Computed values

1. Sn2CoFe [P2/m, #10], (100)-oriented surface, terminated by half a layer of FeCo, with 3 Sn beneath: r2SCAN meta-GGA surface energy γ 1.2 J m-2
2. YAsS [Pnma, #62], (010)-oriented surface, YAsS-terminated, with YAsS beneath: r2SCAN meta-GGA surface energy γ 1.0 J m-2
3. Ir2V [I4_1/amd, #141], (114)-oriented surface: r2SCAN meta-GGA surface energy γ 2.8 J m-2
4. ZrTiSe4 [P2/m], (001) surface: optB86b-vdW surface energy γ 0.2 J m-2
5. Sn2Pt2HfLu [I-42d, #122], (100)-oriented surface: r2SCAN meta-GGA surface energy γ 1.6 J m-2
6. LiOH·H2O [C2/m, #12], (021)-oriented surface: r²SCAN+rVV10 surface energy γ 0.5 J m-2
7. Bi2Sn3PdSr3 [P-62m, #189], (10-10)-oriented surface, slab thickness = 7.1 Å: DFT (PBEsol) surface energy γ 0.4 J m-2
8. Mg4Ti5SnO16 [Cm], (11-2) surface: r2SCAN meta-GGA surface energy γ 1.2 J m-2